R-3m Ti8C5(0001) on Fm-3m BaS(100) was studied in r2SCAN+rVV10 with HSE06 band edges (remark: this method failed a lab check: a barrier's change between two metals on one substrate), where its ΦBn equals 0.02 eV and its ΦBp equals 3.05 eV.
Within r²SCAN, SnZnAu₂La (P4/nmm, #129) (remark: doubtful) is found to have a density of electronic states g(E) within roughly 0.2 eV on either side of the Fermi level of 0.271 states/eV per atom.
A neutral Co vacancy in RhCo2Ni3Al6 (P4/mmm) (48-atom cell) was studied in r²SCAN, where its density of electronic states g(E) within roughly 0.4 eV on either side of the Fermi level equals 0.378 states/eV per atom, its spin polarization near the Fermi level equals 5.12 %, its total magnetic moment per cell equals 5.851 μ_B and its max. atomic spin moment ms equals 0.939 μ_B.
Pm-3n W(111) on R-3m Sb2Te3(0001) was studied in r2SCAN+rVV10 (remark: this method failed a lab check: work of separation), where its ideal work of separation (W_sep) equals 2.95 J/m².